DFT results

With AM05, we obtain for AgCo4Ni3 in No. 156 a net spin moment of 1.03 μ_B/atom.

Calculations on Zn3Hf2O7(100) surface in No. 36 with DFT (r2SCAN) yield a surface energy σ of 1.14 J m-2.

With DFT (PBEsol), we obtain for MnFe3 in No. 166 (-1.2% strain applied along the [0001] axis) a lattice parameter a of 7.909 angstrom, a length of lattice vector c of 2.361 angstrom, a density ρ of 8.667 g/cm3, a ⟨d_NN⟩ of 2.361 angstrom, a shortest bond length from Fe to its first coordination sphere of 2.361 angstrom and a first-shell Fe bond distance (max.) of 2.415 angstrom.

With r2SCAN+D3(BJ), we obtain for NbSnS2Se2 in P-6m2 (at 1.5 GPa) a cell volume per atom of 21.3 A^3/atom.

Calculations on Ag2MgGeTe4 in No. 121 (temperature: 600, bands: hse06, carriers: electrons, doping: 19) with phonons at Γ and the response to a field (r2SCAN) yield a static dielectric constant ε_s (AMSET input) of 12.4 and an effective polar-mode energy E_po of 22 meV.

Calculations on 2H-SnS2 in P-3m1 (+3.6% shear strain between [1-100] and [11-20]) with rev-vdW-DF2 yield an electron effective mass m* of 0.39 m_e.

With r2SCAN+rVV10 with HSE06 band edges, we obtain for the Cmcm Nb2B3(010)/R-3m cadmium chloride (0001) interface (remark: this method failed a lab check: a barrier's change between two metals on one substrate) a Schottky barrier to the conduction band of 0.635 eV and a Schottky barrier to the valence band of 4.23 eV.

With r2SCAN+U, we obtain for In3CrO6 in No. 148 (for T = 300 K) a lattice thermal conductivity κ_L of 14 W/(m K), a lattice thermal conductivity κ_pure of isotopically pure material of 14 W/(m K), a lattice thermal conductivity κ_L for 100 nm grains of 6.1 W/(m K), a lattice thermal diffusivity of 5.3 mm²/s, a constant-volume volumetric heat capacity ρc_v of 2.63 MJ/(m³ K) and a heat-capacity-weighted mean anharmonic linewidth relative to frequency (%) of 1.4.

Calculations on Ta6W5Ru in Immm with DFT (r2SCAN) yield a theoretical band gap E_g of 0.00 eV.

With sX-LDA, we obtain for Ba2CuO2F in No. 166 a theoretical maximum gap around the Fermi energy of 3.827 eV and a theoretical E_gap (HOMO-LUMO) of 3.827 eV.

With DFT (r2SCAN), we obtain for Ga4SnO7 in No. 31 an averaged LO-phonon energy E_LO of 55 meV.

With r2SCAN+SOC, we obtain for free holes in β-aluminum titanate in No. 63 a maximum power factor per unit relaxation time (PF/τ) at 300 K of 6.9 ×10¹⁰ W/(m K² s), a maximum power factor per unit relaxation time (PF/τ) at 600 K of 21 ×10¹⁰ W/(m K² s) and a maximum power factor per unit relaxation time (PF/τ) at 900 K of 34 ×10¹⁰ W/(m K² s).

With DFT (r2SCAN), we obtain for MoMn2GeC in No. 63 a density ρ of 7.66 g/cm3, an energy relative to the most stable decomposition products of 75 meV/atom, an E_coh of 4.81 eV atom⁻¹ and an electronic DOS g(E_F) of 0.23 per eV per atom.

Calculations on Cs4KCuO2Te in P4/mmm with DFT (PBEsol) yield an electron effective mass m* of 0.42 m_e.

Calculations on CuWS2Se2 in P-3m1 with rev-vdW-DF2 yield a density of states within about 0.2 eV of the Fermi energy of 0.781 states/eV per atom.

With r2SCAN with HSE06 band edges, we obtain for S_N in Sr2TaN3 in No. 15 (site (0.17, 0.34, 0.37), multiplicity 8, Wyckoff letter f) a photoluminescence linewidth at 300 K for recombination of a valence-band hole with the defect in charge state 0 of 0.54 eV.

Calculations on CsScP2Se6 in No. 149 with r2SCAN+rVV10 yield a compression modulus of 21 GPa.

With r2SCAN+rVV10, we obtain for Tl2SnTeS5 in No. 36 a NN Te–S separation of 2.32 angstrom, a NN Sn–S separation of 2.34 angstrom and a NN Tl–S separation of 3.03 angstrom.

With r2SCAN+SOC, we obtain for AuSnAs in No. 5 (remark: The undoped crystal's own electrons and holes change the coefficient by 10 μV/K or more up to 10¹⁹ per cm³ at 300 K, up to 10²⁰ at 600 K and up to 10²⁰ at 900 K, and the second set's often at heavier doping and lower temperature too. Those values, of which some even have their sign reversed, hang on the gap, and on giving electrons and holes the same relaxation time. r2SCAN usually makes a gap too narrow. HSE06 gives these bands a gap of 0.14 eV) a S_undoped(300 K) with DOS scattering of 22 uV/K, a S_undoped(600 K) with DOS scattering of 17 uV/K and a S_undoped(900 K) with DOS scattering of 15 uV/K.

With r2SCAN+D4, we obtain for CsSrBiBr6 in P312 (+1.6% biaxial strain in the (11-20) plane, other dimensions held) an average ε_∞ of 2.825 and a directionally averaged long-wavelength refractive index of 1.681.

Calculations on Sr4HgAl6O14 in No. 121 with DFT (r2SCAN) yield a density ρ of 3.75 g/cm3 and an E_coh of 5.78 eV atom⁻¹.

With HSE06+SOC, we obtain for Cu2CdGeTe2Se2 in No. 5 a σ/τ at zero doping and T = 600 K of 0.0031 ×10¹⁸ per Ω m s and a σ/τ at zero doping and T = 900 K of 0.059 ×10¹⁸ per Ω m s.

Calculations on La2Rh2Ag in No. 71 with DFT (r2SCAN) yield a L* of 75, a CIE a* of 2, a colour coordinate b* of 1 and a CIELAB chroma of 2.

With DFT (r2SCAN), we obtain for SmPtP in No. 187 a ρλ figure of merit along the worst transport axis of 20.6 ×10⁻¹⁶ Ω m².